DFT results

crystal; space group; theory; remark; result
Sn4SPoTe2; Fmm2; r²SCAN; -; "unit-cell volume 1033 Å³; number of atoms in the cell 32"
VMo2; P-3m1; LAK; -; unit cell volume (3 atoms) 46.36 Å³
YLuV2O8; I-4; PET-OMat-S (machine-learned potential); -; "cell volume V 284.8 Å³; number of formula units Z 2; volume per atom 11.87 Å³"
Ag3CoO3; P42/mnm; PBE+U; -; "volume of the unit cell 411.3 Å³; number of formula units Z 4"
BiSb3STe5; Cm; PBE+D3(BJ); -; "volume of the conventional unit cell 610.7 Å³; number of formula units Z 2"
Hf2ZrCrN2; Amm2; HSE; doubtful; "cell volume 174.4 Å³; number of atoms in the cell 12"
Nd2CoO4; Fmmm; GGA-PBEsol; not the ground state; "cell volume 337.7 Å³; number of formula units Z 4"
SrGe2Te3; P-3m1; HSE; -; volume of the unit cell (6 atoms) 180.9 Å³
Ra5Sc4O11; Cmce; r²SCAN; -; "unit cell volume 2758 Å³; number of atoms in the cell 160"
Al3As2Sb; P3m1; GGA-PBEsol; -; "cell volume 149.2 Å³; number of atoms in the cell 6"
NbPdAl2; P4/mmm; r²SCAN; -; "cell volume 61.68 Å³; number of atoms in the cell 4; volume per atom 15.42 Å³"
Zn3Ta2O8; C2/c; GGA-PBEsol; -; "volume of the conventional unit cell 635.4 Å³; number of formula units Z 4"
In2AlPAs2; Cm; GGA-PBEsol; -; "cell volume V (Z = 2) 304.7 Å³; volume per atom 25.39 Å³"
Li2CuP; P63/mmc; GGA-PBEsol; -; "unit cell volume 105.1 Å³; number of formula units Z 2"
LiLaAg2; R-3m; DFT-LDA; -; "volume of the conventional unit cell (hexagonal axes) 258.1 Å³; number of formula units Z 3"
HfRhNiCu; Pmmm; MS-PBEl; -; "cell volume V 54.82 Å³; number of atoms in the cell 4; volume per atom 13.71 Å³"
C8H14ClN3O4S; P21; r2SCAN+rVV10; -; "unit cell volume 583.4 Å³; number of atoms in the cell 62; volume per atom 9.410 Å³"
Cd4Sb6ICl; C2; GGA-PBE; -; "volume of the conventional unit cell 829.7 Å³; number of formula units Z 2; volume per atom 34.57 Å³"
RuCo2NiSi8; P4/mmm; GGA-PBEsol; -; "unit-cell volume 158.1 Å³; number of atoms in the cell 12"
CuZnAsSe4; I-4; r²SCAN; -; "unit cell volume 324.0 Å³; number of atoms in the cell 14"
In2Sb(PO4)3; P63; r²SCAN; -; "cell volume V 487.4 Å³; number of formula units Z 2"
magnesium tantalate (MgTa2O6); Cmmm; PET-OMat-S (machine-learned potential); -; "volume of the conventional unit cell (36 atoms) 425.0 Å³; volume per atom 11.81 Å³"
Pt4Cu2ZnAl; Cmmm; r²SCAN; -; "unit-cell volume 220.2 Å³; number of formula units Z 2; volume per atom 13.76 Å³"
L21 TiAu2In; -; DFT-LDA; -; unit cell volume (Z = 4) 273.9 Å³
Pd; Fm-3m; GFN1-xTB (tight binding); -; unit-cell volume (4 atoms) 63.32 Å³
AlB5N4P2; P-6m2; rVV10; -; cell volume V (12 atoms) 149.2 Å³
Ti4C3N; R-3m; GGA-PBE; -; "unit cell volume (hexagonal axes) 241.2 Å³; number of formula units Z 3; volume per atom 10.05 Å³"
HfSSe; P-3m1; rVV10; -; volume of the conventional unit cell (6 atoms) 145.4 Å³
Sr3CaCu; R-3m; r²SCAN; -; "unit-cell volume (hexagonal axes) 1324 Å³; number of atoms in the cell 30"
tsumoite (bismuth monotelluride); -; r2SCAN+rVV10; -; "volume of the conventional unit cell 419.2 Å³; number of atoms in the cell 12"
Sr2Ce2O5; Pbam; r²SCAN; -; "volume of the unit cell 612.4 Å³; number of atoms in the cell 36; volume per atom 17.01 Å³"
La4As2PTe; P2/m; r2SCAN+rVV10; -; cell volume (Z = 1) 239.8 Å³